Calculated properties

| compound | symmetry | functional | unit cell volume [Å³] | number of atoms in the cell | volume per atom [Å³] |
|---|---|---|---|---|---|
| AuCu₂Zn | I-4m2, No. 119 | DFT (PBEsol) | 106.5 | 8 | 13.31 |